| Crystal | Symmetry | Case | Method | Remark | Result |
|---|---|---|---|---|---|
| K2RuONI5 | Pnma, no. 62 | vacancy-mediated potassium self-diffusion, ion charge: 1, path: the easiest | r2SCAN+rVV10 on a learned potential's paths | - | migration barrier 0.62 eV |
| gallium phosphide | - | interstitial tin (Sn_i) diffusion, zinc-blende, net charge 0 | RPA+ on r2SCAN's orbitals | - | migration barrier (in all three dimensions) 1.06 eV |
| boron arsenide | - | interstitial bromine (Br_i) diffusion, zinc-blende, singly negative | r2SCAN | this method missed its lab check | migration barrier (in all three dimensions) 1.01 eV |
| Y2Zr2N3 | C2/m, no. 12 | vacancy-mediated nitrogen self-diffusion, path: the easiest | r2SCAN on a learned potential's paths | - | migration barrier 2.88 eV |